Co$_4$P amorphous alloy / r²SCAN (remark: a learned potential made the glass) / harmonic heat capacity (100 K) 0.233 J/(g K) / harmonic heat capacity (150 K) 0.323 J/(g K) / harmonic heat capacity (200 K) 0.373 J/(g K) / harmonic heat capacity (250 K) 0.402 J/(g K) / harmonic heat capacity (300 K) 0.420 J/(g K) / harmonic heat capacity (400 K) 0.440 J/(g K)
a-La$_{13.2}$Al$_{12.4}$Hf$_{12}$O$_{62.4}$ / r2SCAN+rVV10 (remark: a learned potential made the glass) / harmonic heat capacity (100 K) 0.152 J/(g K) / harmonic heat capacity (150 K) 0.224 J/(g K) / harmonic heat capacity (200 K) 0.281 J/(g K) / harmonic heat capacity (250 K) 0.323 J/(g K) / harmonic heat capacity (300 K) 0.354 J/(g K) / harmonic heat capacity (400 K) 0.395 J/(g K)